Computed values

CdS (space group R3m), +3% uniaxial strain along [1-100]; r²SCAN; average electron effective mass: 0.15 m0 [expt.: unstrained CdS (P63mc): electron mass 0.2 m_e (300 K)]
BaCuNpSe3 (space group P2_1/m); r²SCAN+rVV10; average electron effective mass: 0.39 m0
RbK2ZnH5 (space group I4/mcm); r²SCAN; average electron effective mass: 0.71 m0
AgCN (space group R3m), -1% biaxial strain in the (11-20) plane; HSE06+D3; average electron effective mass: 0.63 m0
MgTi2VO6 (space group R3); r²SCAN+U; average electron effective mass: 4.40 m0
C16H10ZnN4S4 (space group C2), +2% biaxial strain in the (010) plane; HSE06+D3(BJ) (remark: doubtful: the result may have an error that comes from the set-up or the analysis); average electron effective mass: 2.62 m0
C8H10N8O2 (space group P2_1/c); r²SCAN+rVV10; average electron effective mass: 6.60 m0
ordered NiI0.5Br1.5 (space group P-3m1); r²SCAN+U+rVV10; average electron effective mass: 4.70 m0